First-principles data

With DFT-r2SCAN, we obtain for Ti4Rh3Ir (P4/mmm) a ΔE_hull of 27 meV atom⁻¹, a cohesive energy (E_coh) of 6.10 eV atom⁻¹, a D(E_F) of 1.12 per eV per atom, a γ_bare of 21.12 mJ/(mol K²), a calculated density of 9.75 g/cm^3 and a formation enthalpy with spin-orbit coupling of -0.825 eV atom⁻¹.
With DFT-r2SCAN, we obtain for Rh2Zn3Sn2 (P63/mmc) a ΔE_hull of 35 meV atom⁻¹, a cohesive energy (E_coh) of 3.48 eV atom⁻¹, a D(E_F) of 0.42 per eV per atom, a γ_bare of 6.86 mJ/(mol K²), a calculated density of 8.71 g/cm^3 and a formation enthalpy with spin-orbit coupling of -0.358 eV atom⁻¹.
Calculations on trigonal Ga2Pd2ZrMg (P-3m1) with DFT-r2SCAN yield a ΔE_hull of 64 meV atom⁻¹, a cohesive energy (E_coh) of 4.21 eV atom⁻¹, a D(E_F) of 0.53 per eV per atom, a γ_bare of 7.44 mJ/(mol K²) and a calculated density of 7.68 g/cm^3.
Calculations on orthorhombic Sn4PtIrBa2 (Amm2) with DFT-r2SCAN yield a ΔE_hull of 7 meV atom⁻¹, a cohesive energy (E_coh) of 4.46 eV atom⁻¹, a D(E_F) of 0.41 per eV per atom, a γ_bare of 7.60 mJ/(mol K²), a calculated density of 8.69 g/cm^3 and a formation enthalpy with spin-orbit coupling of -0.705 eV atom⁻¹.
Calculations on Zr3AuCN (P-3m1) with DFT-r2SCAN yield a ΔE_hull of 89 meV atom⁻¹, a cohesive energy (E_coh) of 6.63 eV atom⁻¹, a D(E_F) of 0.35 per eV per atom, a γ_bare of 4.98 mJ/(mol K²), a calculated density of 8.94 g/cm^3 and a formation enthalpy with spin-orbit coupling of -1.156 eV atom⁻¹.
Calculations on tetragonal FeLaP2 (P4/nmm) with DFT-r2SCAN yield a ΔE_hull of 159 meV atom⁻¹, a cohesive energy (E_coh) of 4.82 eV atom⁻¹, a D(E_F) of 0.45 per eV per atom, a γ_bare of 4.28 mJ/(mol K²) and a calculated density of 5.66 g/cm^3.
With DFT-r2SCAN, we obtain for orthorhombic PdHf2Si2 (Immm) a ΔE_hull of 47 meV atom⁻¹, a cohesive energy (E_coh) of 6.12 eV atom⁻¹, a D(E_F) of 0.47 per eV per atom, a γ_bare of 5.55 mJ/(mol K²), a calculated density of 10.47 g/cm^3 and a formation enthalpy with spin-orbit coupling of -0.882 eV atom⁻¹.
With r2SCAN+rVV10, we obtain for monoclinic La5SbP4 (C2/m) a ΔE_hull of 27 meV atom⁻¹, a cohesive energy (E_coh) of 5.54 eV atom⁻¹, a D(E_F) of 0.05 per eV per atom, a γ_bare of 1.2 mJ/(mol K²), a calculated density of 5.38 g/cm^3 and a formation enthalpy with spin-orbit coupling of -1.735 eV atom⁻¹.
Calculations on KNi3(CO3)4 (R32) with r2SCAN+U yield a ΔE_hull of 62 meV atom⁻¹, a D(E_F) of 0.26 per eV per atom, a γ_bare of 12.0 mJ/(mol K²) and a calculated density of 3.66 g/cm^3.
With DFT-r2SCAN, we obtain for hexagonal CdMg3Ba2 (P6_3/mmc) a ΔE_hull of 0.0 meV atom⁻¹, a cohesive energy (E_coh) of 1.89 eV atom⁻¹, a D(E_F) of 0.80 per eV per atom, a γ_bare of 11.28 mJ/(mol K²) and a calculated density of 3.95 g/cm^3.
Calculations on TiCoNi2 (I4/mmm) with DFT-r2SCAN yield a ΔE_hull of 57 meV atom⁻¹, a cohesive energy (E_coh) of 5.00 eV atom⁻¹, a D(E_F) of 0.36 per eV per atom, a γ_bare of 3.44 mJ/(mol K²) and a calculated density of 8.04 g/cm^3.
With DFT-r2SCAN, we obtain for hexagonal In6Au4Ba (P-6m2) a ΔE_hull of 20 meV atom⁻¹, a cohesive energy (E_coh) of 3.20 eV atom⁻¹, a D(E_F) of 0.34 per eV per atom, a γ_bare of 8.8 mJ/(mol K²), a calculated density of 10.36 g/cm^3 and a formation enthalpy with spin-orbit coupling of -0.469 eV atom⁻¹.
With DFT-r2SCAN, we obtain for orthorhombic Pd6ScGe (Amm2) a ΔE_hull of 86 meV atom⁻¹, a cohesive energy (E_coh) of 4.64 eV atom⁻¹, a D(E_F) of 0.40 per eV per atom, a γ_bare of 7.44 mJ/(mol K²) and a calculated density of 10.26 g/cm^3.
Calculations on monoclinic Os2K3P3 (P2_1/m) with DFT-r2SCAN yield a ΔE_hull of 0.0 meV atom⁻¹, a cohesive energy (E_coh) of 4.10 eV atom⁻¹, a D(E_F) of 0.62 per eV per atom, a γ_bare of 11.76 mJ/(mol K²), a calculated density of 5.16 g/cm^3 and a formation enthalpy with spin-orbit coupling of -0.468 eV atom⁻¹.
Calculations on tetragonal In5ScLa4 (P4/mmm) with DFT-r2SCAN yield a ΔE_hull of 26 meV atom⁻¹, a cohesive energy (E_coh) of 3.79 eV atom⁻¹, a D(E_F) of 0.50 per eV per atom, a γ_bare of 11.7 mJ/(mol K²) and a calculated density of 6.69 g/cm^3.
With DFT-r2SCAN, we obtain for orthorhombic Ti2Zr (Cmcm) a ΔE_hull of 73 meV atom⁻¹, a cohesive energy (E_coh) of 4.95 eV atom⁻¹, a D(E_F) of 0.85 per eV per atom, a γ_bare of 6.00 mJ/(mol K²) and a calculated density of 5.34 g/cm^3.